Computed values

K-phase YSiO2N (C2/c), interstitial H, in the growth that favours it most / r2SCAN with HSE06 band edges (remark: By its imaginary polar vibration the perfect crystal would distort at 0 K, and these numbers are for the undistorted form) / defect formation energy at mid-gap: 0.80 eV
SrGeO₃ (P1̄, no. 2), Li_Sr, Wyckoff position 2i (0.42, 0.84, 0.99), at the chemical potential limit that most favours the defect / r2SCAN with HSE06 band edges (remark: further charges may be stable) / defect formation energy at mid-gap: 1.01 eV
ordered Cd₀.₂Zn₀.₈Te₀.₈Se₀.₂ (Imm2, no. 44), Cd_Zn, Wyckoff 4d, x = 0, y = 0.2, z = 0.03, most favourable chemical potentials for this defect / r2SCAN+rVV10 with HSE06 band edges / defect formation energy at mid-gap: 0.10 eV
TeO2 (Fdd2), F on O's site, in the growth that favours it most / r2SCAN with HSE06 band edges (remark: further charges may be stable) / defect formation energy at mid-gap: 0.56 eV
Rb₂AgAs₃Se₆ (P2₁/c, no. 14), Ag_As, 4e site at (0.28, 0.09, 0.65), most favorable growth conditions for the defect / r2SCAN+rVV10 with HSE06 band edges / defect formation energy at mid-gap: 0.74 eV
spinel ZnGa₂O₄, Si_Ga, in the growth limit that most favours this defect / r2SCAN with HSE06 band edges (remark: further charges may be stable) / defect formation energy at mid-gap: -0.68 eV
LaCuOSe (P4/nmm), N on Se's site, in the growth that favours it most / r2SCAN with HSE06 band edges / defect formation energy at mid-gap: 3.21 eV
delafossite CuAlO2 (R-3m), O vacancy, in the growth that favours it most / r2SCAN with HSE06 band edges (remark: further charges may be stable) / defect formation energy at mid-gap: 4.33 eV